DFT results

HSE06 predicts that AgAuCa2 (P4/mmm, no. 123) has a unit cell volume (Z = 1) of 100.8 Å³ and a volume per atom of 25.20 Å³.

r2SCAN predicts that La3AuAl3Si2 (P-62m) has a unit cell volume (Z = 1) of 204.5 Å³.

BEEF-vdW gives B2Ge2H12N2 (P21/c, no. 14) a unit cell volume (Z = 2) of 409.0 Å³.

PBEsol predicts that AlAu2 (P63/mmc, no. 194) has a volume of the conventional unit cell of 97.64 Å³, a number of atoms in the cell of 6 and a volume per atom of 16.27 Å³.

MACE-MPA-0 (machine-learned potential) predicts that Ti2ZnZr (P4mm, no. 99) has a cell volume V of 71.69 Å³ and a number of formula units Z of 1.

LDA predicts that ordered ZnSe0.5S0.5 (P-4m2, no. 115) has a conventional cell volume (4 atoms) of 80.54 Å³.

MS2 predicts that AgIn2AsSe2 (I-4m2) has a unit cell volume of 335.4 Å³, a number of formula units Z of 2 and a volume per atom of 27.95 Å³.

PBE+D3(BJ) gives O2PbSn (P4/nmm, no. 129) a unit-cell volume of 151.4 Å³ and a number of atoms in the cell of 8.